First-principles data

r2SCAN predicts that chalcopyrite ZnSiAs2 in I-42d has a band centre from the valence band top (filled shells, As 4p) of -3.13 eV.

r2SCAN + spin-orbit coupling gives RhV$_3$O$_9$ in C2/c (remark: The undoped crystal's own electrons and holes change the coefficient by 10 μV/K or more up to 10¹⁹ per cm³ at 900 K, and the second set's often at heavier doping and lower temperature too. Those values, of which some even have their sign reversed, hang on the gap, and on giving electrons and holes the same relaxation time. r2SCAN usually makes a gap too narrow. HSE06 gives these bands a gap of 2.19 eV) a undoped conductivity over relaxation time (best conducting, 600 K) of 0.0012 ×10¹⁸ per Ω m s, a undoped conductivity over relaxation time (best conducting, 900 K) of 0.041 ×10¹⁸ per Ω m s, a undoped conductivity over relaxation time (second, 600 K) of 0.00070 ×10¹⁸ per Ω m s, a undoped conductivity over relaxation time (second, 900 K) of 0.023 ×10¹⁸ per Ω m s, a undoped conductivity over relaxation time (third, 600 K) of 0.00066 ×10¹⁸ per Ω m s and a undoped conductivity over relaxation time (third, 900 K) of 0.023 ×10¹⁸ per Ω m s.

r2SCAN+U predicts that Sr2CoTeO6 in P21/c (at 600 K) has a lattice thermal conductivity of 1.6 W/(m K), an isotopically pure lattice thermal conductivity of 1.6 W/(m K), a lattice thermal conductivity in 100 nm grains of 1.5 W/(m K), a lattice thermal diffusivity of 0.51 mm²/s, an isochoric heat capacity of 3.08 MJ/(m³ K) and a heat capacity weighted anharmonic linewidth percent of frequency of 6.7.

r2SCAN gives Ba$_2$PdGaAl$_6$ in R-3m an interband ε2 (3 eV) of 17 and an interband ε2 (5 eV) of 3.7.

r2SCAN+rVV10 predicts that amorphous Al60Zr26Mg14 oxide (remark: a learned potential made the glass) has a harmonic heat capacity (500 K) of 0.801 J/(g K) and a harmonic heat capacity (600 K) of 0.838 J/(g K).

PET-OMat-S (machine-learned potential) gives CsVCl$_6$ in F-43m (remark: without LO-TO splitting) a highest zone-center phonon frequency of 330 cm-1.

r2SCAN+rVV10 gives Sr$_2$ZnSbP in P2$_1$/m a bulk over shear modulus of 1.79, a longitudinal sound speed of 3.91 km/s, a transverse sound speed of 2.22 km/s, a mean sound speed of 2.46 km/s, a Debye temperature of 237 K and a minimum lattice thermal conductivity of 0.48 W/(m K).

r2SCAN+U gives K$_4$Co(PO$_4$)$_2$ in C2/m a volume of 14.3 Å³/atom.

r2SCAN predicts that AcTcO$_4$F$_2$ in P1 has a volume of 17.4 Å³/atom.

r2SCAN gives W$_7$Mo$_5$ in C2/m a permittivity at 633 nm (ε1) of 5.1 and a permittivity at 633 nm (ε2) of 30.

G₀W₀@r2SCAN (with r2SCAN's spin-orbit coupling added) gives SrTi2O5 in Pmmn a calculated least direct gap by G0W0 with spin-orbit coupling of 5.61 eV and a calculated excess of the least direct gap over the band gap by G0W0 with spin-orbit coupling of 0.00 eV.

r2SCAN+rVV10 gives copper dissolved at low concentration in In$_4$SbAs$_3$ in P-43m (remark: it replaces In) a heat of solution at saturation of 1.35 eV and a change of volume of -21.5 Å³ per solute atom.